Simulation summary

RbAgZnTe2 (Cmme)
functional: r2SCAN+rVV10
electron effective mass along [100]: 0.35 m₀
electron effective mass along the b axis: 0.42 m₀
me* along c: 0.96 m₀

NaTlOsCl6 (C2)
functional: r2SCAN+rVV10
effective mass of electrons at an angle of 21° to [10−1]: 9.0 m₀
effective mass of electrons at an angle of 17° to [101]: 11 m₀
electron effective mass along the b axis: 12 m₀

Ba3Sr5MnTi7O24 (Cm)
functional: r2SCAN+U
effective mass of electrons at an angle of 4° to the crystallographic a axis: 2.2 m₀
electron effective mass along the b axis: 2.6 m₀
electron effective mass at 4° from the normal to the ab plane: 7.3 m₀

V2OF7 (Pc)
functional: r2SCAN+U+rVV10
electron effective mass at 4° from the normal to the ab plane: 12 m₀
electron effective mass along the b axis: 29 m₀
effective mass of electrons at an angle of 4° to the crystallographic a axis: 31 m₀

K2UCl6 (P-1)
functional: r2SCAN+U
effective mass of electrons at an angle of 10° to [1−10]: 12 m₀

PmRhH6 (R-3m)
functional: r2SCAN meta-GGA
in-plane (ab) electron effective mass: 0.50 m₀
me* along c: 0.54 m₀

NH4Sn(HPO4)F (Pnma)
functional: r2SCAN+rVV10
electron effective mass along [100]: 0.30 m₀
electron effective mass along the b axis: 0.96 m₀
me* along c: 45 m₀

Cd2ZnSe3 (Imm2)
functional: r2SCAN+rVV10
electron effective mass along the b axis: 0.11 m₀
electron effective mass along [100]: 0.11 m₀
me* along c: 0.11 m₀

U2Np3O10 (P-1)
functional: r2SCAN+U
effective mass of electrons at an angle of 22° to [1−10]: 3.1 m₀
effective mass of electrons at an angle of 4° to [011]: 6.1 m₀
effective mass of electrons at an angle of 18° to [10−1]: 18 m₀

FrBiS2 (R-3m)
functional: r2SCAN+rVV10
in-plane (ab) electron effective mass: 0.19 m₀
me* along c: 1.2 m₀

Tl2ErBr5 (C2/c)
functional: r2SCAN+rVV10
electron effective mass along the b axis: 0.41 m₀
effective mass of electrons at an angle of 2° to the crystallographic c axis: 0.92 m₀
electron mass in a direction 2° away from the perpendicular to the b–c plane: 3.8 m₀

ordered Bi2Se1.5S1.5 (Pmc2_1)
functional: r2SCAN+rVV10
me* along c: 0.42 m₀
electron effective mass along [100]: 0.45 m₀
electron effective mass along the b axis: 1.3 m₀

C8H4Br6 (P2_1/c)
functional: r2SCAN+rVV10
electron mass in a direction 12° away from the perpendicular to the b–c plane: 1.4 m₀
electron effective mass along the b axis: 2.7 m₀
effective mass of electrons at an angle of 12° to the crystallographic c axis: 3.2 m₀

SrRhF5 (P2_1/c)
functional: r2SCAN meta-GGA
electron mass in a direction 27° away from the perpendicular to the b–c plane: 4.0 m₀
electron effective mass along the b axis: 7.7 m₀
effective mass of electrons at an angle of 3° to [10−1]: 19 m₀

FeAuO4 (I4_1md)
functional: r2SCAN+U
in-plane (ab) electron effective mass: 0.56 m₀
me* along c: 1.0 m₀

K2Cu5(OH)4Cl8·2H2O (Pc)
functional: r2SCAN meta-GGA
effective mass of electrons at an angle of 2° to the crystallographic c axis: 6.2 m₀

Sr2InRuO6 (C2/m)
functional: r2SCAN meta-GGA
effective mass of electrons at an angle of 24° to [101]: 2.1 m₀
electron effective mass along the b axis: 3.4 m₀
effective mass of electrons at an angle of 10° to [10−1]: 3.5 m₀

C7H13NO8 (P2_1)
functional: r2SCAN+rVV10
effective mass of electrons at an angle of 7° to the crystallographic c axis: 4.1 m₀
electron mass in a direction 7° away from the perpendicular to the b–c plane: 10 m₀

YbBeF4 (P21/c)
functional: r2SCAN meta-GGA
effective mass of electrons at an angle of 11° to the crystallographic a axis: 0.52 m₀
electron effective mass along the b axis: 0.56 m₀
electron effective mass at 11° from the normal to the ab plane: 0.57 m₀

CsFeAsF6 (C2)
functional: r2SCAN+U
electron effective mass along the b axis: 1.4 m₀
effective mass of electrons along the ab-plane normal: 1.9 m₀
electron effective mass along [100]: 2.1 m₀

C10H12N4O (P2/c)
functional: r2SCAN+rVV10
electron effective mass along the b axis: 1.5 m₀
me* along c: 2.1 m₀
conduction-band effective mass along the bc-plane normal: 5.7 m₀

TiNb2O7 (P1)
functional: r2SCAN meta-GGA
electron effective mass along [100]: 0.52 m₀
electron effective mass m* along a direction tilted 11° from the reciprocal axis b*: 1.4 m₀
effective mass of electrons at an angle of 15° to the crystallographic c axis: 2.5 m₀

C6H15SSb (P31c)
functional: r2SCAN+rVV10
in-plane (ab) electron effective mass: 1.4 m₀
me* along c: 3.4 m₀

C12H14AgF6N6Sb (C2/c)
functional: r2SCAN+rVV10
electron effective mass along the b axis: 2.3 m₀
effective mass of electrons at an angle of 2° to the crystallographic a axis: 26 m₀

Ba2Ag5CmS6 (C2/m)
functional: r2SCAN meta-GGA
electron effective mass along the b axis: 0.49 m₀
effective mass of electrons at an angle of 16° to [10−1]: 0.59 m₀
electron effective mass at 21° from the normal to the ab plane: 1.7 m₀

CdAu2Br4 (I-42m)
functional: r2SCAN+rVV10
in-plane (ab) electron effective mass: 0.20 m₀
me* along c: 0.25 m₀

NaTl2NpS4 (P2/m)
functional: r2SCAN+rVV10
[10−1]-direction electron mass: 0.37 m₀
electron effective mass along the b axis: 1.5 m₀
effective mass of electrons at an angle of 5° to [101]: 3.9 m₀

MnBr2 (R-3m)
functional: r2SCAN+U+rVV10
in-plane (ab) electron effective mass: 1.1 m₀

Tl2Bi2SnO6 (P-3)
functional: r2SCAN+rVV10
in-plane (ab) electron effective mass: 0.45 m₀
me* along c: 0.68 m₀

Ra(IO3)2 (C2/c)
functional: r2SCAN meta-GGA
effective mass of electrons at an angle of 5° to the crystallographic c axis: 0.51 m₀
electron mass in a direction 5° away from the perpendicular to the b–c plane: 1.7 m₀
electron effective mass along the b axis: 5.9 m₀

C8H6ClI (P1)
functional: r2SCAN+rVV10
effective mass of electrons at an angle of 2° to [110]: 1.7 m₀
effective mass of electrons at an angle of 3° to [1−10]: 5.3 m₀
electron effective mass at 4° from the normal to the ab plane: 14 m₀

AgZn3InS5 (P1)
functional: r2SCAN meta-GGA
effective mass of electrons at an angle of 6° to the crystallographic a axis: 0.18 m₀
electron effective mass perpendicular to that direction: 0.21 m₀